| Formula | Symmetry | Case | Functional | Remark | Result |
|---|---|---|---|---|---|
| Ta₄CoP | #124 | - | r2SCAN | - | root-mean-square displacement of Ta along one axis at 298 K 0.057 angstrom; root-mean-square displacement of Co along one axis at 298 K 0.056 angstrom; root-mean-square displacement of P along one axis at 298 K 0.061 angstrom |
| spinel zinc cobaltite | - | - | r²SCAN+U shifted to the HSE06 gap | - | long-wavelength refractive index 2.29; electronic contribution to the dielectric constant 5.22; n at 589 nm 2.38; Abbe no. 19; optical absorption edge at 1 μm⁻¹ (direct transitions only) 4.07 eV; calculated absorption onset relative to the band gap 0.12 eV |
| Ti₃WNi₂ | #123 | - | r2SCAN | - | ε″ (interband, 0.5 eV) 74; ε″ (interband, 0.75 eV) 47; ε″ (interband, 1 eV) 38; ε″ (interband, 1.25 eV) 32; ε″ (interband, 1.5 eV) 27; ε″ (interband, 2 eV) 24 |
| SrGd₂O₄(001) grown on AlInAs₂(100) [zincblende (110)] | - | - | r²SCAN+rVV10 | - | work of separation per unit area 1.09 J/m²; closest atomic contact across the interface 1.75 angstrom; interfacial dipole -1.73 eV |
| Sr₂Pd₅Pt₅ | #47 | - | r2SCAN | - | L* (CIELAB colour) 83; CIE 1976 a* coordinate 0.00; yellowness (b*) 1; CIELAB chroma 1 |
| AuGeAs | #5 | T = 300 K | r2SCAN | - | median velocity of phonons carrying heat along the worst-conducting direction 1.2 km s⁻¹; median relaxation time τ of the heat carriers in the most thermally resistive direction 120 ps |
| Tl₂RuBrCl₅ | #42 | - | r²SCAN+rVV10 shifted to the HSE06 gap | - | long-wavelength refractive index 2.30; electronic contribution to the dielectric constant 5.27; n at 589 nm 2.62; Δn(λ → ∞) 0.129; Δn at 589 nm 0.449; optical absorption edge at 1 μm⁻¹ (direct transitions only) 1.52 eV |
| a-In₀.₆₄Sn₀.₂₄Ga₀.₁₂Ox | - | - | r²SCAN+rVV10 | a learned potential made the glass; this method failed its lab check; its conductivities tend to be low | vibrational thermal conductivity at 100 K in the Allen–Feldman model 0.444 W/m-K; vibrational thermal conductivity at 150 K in the Allen–Feldman model 0.581 W/m-K; vibrational thermal conductivity at 200 K in the Allen–Feldman model 0.676 W/m-K; vibrational thermal conductivity at 250 K in the Allen–Feldman model 0.741 W/m-K; vibrational thermal conductivity at 400 K in the Allen–Feldman model 0.842 W/m-K; vibrational thermal conductivity at 500 K in the Allen–Feldman model 0.872 W/m-K |